{"compound": "MgO5Si2", "space_group": "Ccc2", "method": "r²SCAN", "unit cell volume [Å³]": 461.1, "number of atoms in the cell": 32, "volume per atom [Å³]": 14.41}
{"compound": "β-Ag2Te", "space_group": "P21/c", "method": "r²SCAN+rVV10", "unit cell volume (Z = 4) [Å³]": 286.4}
{"compound": "CLaO", "space_group": "C2/m", "method": "MACE-MPA-0 (machine-learned potential)", "unit cell volume (12 atoms) [Å³]": 210.6}
{"compound": "Ge2Ta", "space_group": "C2/m", "method": "CHGNet 0.3.0 (machine-learned potential)", "remark": "doubtful: it relaxed to a cell whose proportions differ from the given one's by over 8%", "unit cell volume [Å³]": 217.4, "number of atoms in the cell": 12}
{"compound": "Nb3Tl", "space_group": "Pm-3n", "method": "SG4", "unit cell volume (Z = 2) [Å³]": 147.0}
{"compound": "CuPdSn2", "space_group": "Pnnm", "method": "WC", "unit cell volume [Å³]": 154.8, "number of atoms in the cell": 8}
{"compound": "AuCa2CuP2", "space_group": "P-6m2", "method": "vdW-DF2", "unit cell volume [Å³]": 129.1, "number of atoms in the cell": 6, "volume per atom [Å³]": 21.51}
{"compound": "AlIr7", "space_group": "I4/mmm", "method": "HSE12", "unit cell volume [Å³]": 222.2, "number of formula units Z": 2, "volume per atom [Å³]": 13.89}